Computed values

DFT-HSE06 run on rhombohedral BiLi2RbCl6 (space group R-3) finished: computed band gap = 4.79 eV
DFT-r2SCAN run on monoclinic VB3 (space group C2/m) finished: K_0 = 275 GPa
r2SCAN+SOC run on hexagonal AcAt3 (space group P63/m), (0001) slab, film 9.8 angstroms in thickness (remark: doubtful: it includes the strain energy of another functional's geometry) finished: surface energy γ = 0.23 J m-2
r2SCAN+rVV10 run on monoclinic In3ScS6 (space group P21/m) finished: net magnetic moment μ = 0.00 μB/atom